Cr3Si-type Ta3Pt, copper atom occupying a platinum lattice site, 1 in 8 | PET-OMat-S (machine-learned potential) | substitutional energy 2.31 eV
Pd2CuSn in P4/mmm, no. 123, lead atom occupying a tin lattice site, 1 in 8 | PBEsol | substitutional energy 1.05 eV
BaSrCa2Cu in P2/m, no. 10, lutetium atom occupying a barium lattice site, 1 in 6 | PBEsol | substitutional energy 1.10 eV
ScHf2Zn9 in C2/m, no. 12, gallium atom occupying a zinc lattice site (site 2 of 3), 1 in 27 | HSE06 | substitutional energy -0.16 eV